DFT results

Calculations on Li2CeYF8 [#82] with r2SCAN+U shifted to the HSE06 gap yield a refractive index at 589 nm (E ⊥ c) of 1.47 and a c-axis refractive index at 589 nm of 1.49.
Calculations on Rb2RhTe3O12 [#166] with r2SCAN shifted to the HSE06 gap yield a refractive index at 589 nm (E ⊥ c) of 1.88 and a c-axis refractive index at 589 nm of 1.54.